DFT results

Calculations on ZnSn2N [P6_3/mmc, #194] (in the unit cell of Ti2ZnN) with DFT-r2SCAN yield a lowest q = 0 optical phonon frequency ν_opt (minus sign if imaginary) of 62.07 cm^-1.
Calculations on Ni replacing Sn (Ni_Sn) in SnZnBaS4 [Fdd2, #43] (16b position, fractional coordinates 0.07, 0.38, 0.29) with r2SCAN+rVV10 with HSE06 band edges (remark: further charges may be stable) yield a free-to-bound emission linewidth at 300 K (electron capture in charge state 0) of 0.43 eV.
Calculations on Li4GeIrO6 [C2] with DFT-HSE06 yield a calculated band-gap energy of 1.60 eV.
With DFT-r2SCAN, we obtain for NbTaO4 [C2/m, #12] a K0 of 188 GPa.
With DFT-r2SCAN, we obtain for AlGa3O6 [R-3, #148] an αV/3 at 1300 K of 9.1 ×10⁻⁶ K⁻¹.
Calculations on AuPd3NiFe [Pmma, #51] (2/2 superlattice) with DFT-PBEsol yield a theoretical density of 12.56 g/cm^3, a mean nearest-neighbor separation of 2.617 Å, a cell parameter a of 11.47 Å, a cell parameter along the b axis of 3.787 Å, a lattice constant c of 7.678 Å and an average distance between Fe and its 12 nearest neighbours of 2.685 Å.
Calculations on the (1 2 1) facet of Hf3Ge [P4_2/n, #86] with DFT-r2SCAN yield a workfunction of 3.93 eV.
With DFT-r2SCAN, we obtain for a largely disordered NbTl gate on a-Al2O3, interfacial oxygen 4.5 nm⁻² (remark: a learned potential made the glass) a vacuum work function of the separated metal slab of 4.286 eV.